compound; space group; system; theory; remark; result
hexagonal V₃Ni₁₂Al; P-6m2, No. 187; -; DFT-r2SCAN; -; "states at the Fermi level per eV per atom of its element (V 3d) 1.15; states at the Fermi level per eV per atom of its element (Ni 3d) 0.34; states at the Fermi level per eV per atom of its element (Al 3p) 0.24"
tetragonal Cu₂BeSnSe₄; I-4, No. 82; n-type carriers; HSE06+SOC; -; "Seebeck coefficient at 900 K (doping 1e+18 per cm³) -529 μV/K; Seebeck coefficient at 900 K (doping 1e+19 per cm³) -340 μV/K; Seebeck coefficient at 900 K (doping 1e+20 per cm³) -180 μV/K; Seebeck coefficient at 900 K (doping 1e+21 per cm³) -70 μV/K"
monoclinic CsPb₂CeCl₈; P2/m, No. 10; -; r2SCAN+U; -; electron mass (at 2° from [101]) 7.1 m_e
tetragonal TiRh₈; I4/mmm, No. 139; -; DFT-r2SCAN; metallic, and in good metals electrons carry most of the heat; "bulk over shear modulus 1.87; longitudinal sound speed 6.26 km/s; transverse sound speed 3.50 km/s; mean sound speed 3.89 km/s; Debye temperature 483 K; minimum lattice thermal conductivity 1.3 W/(m K)"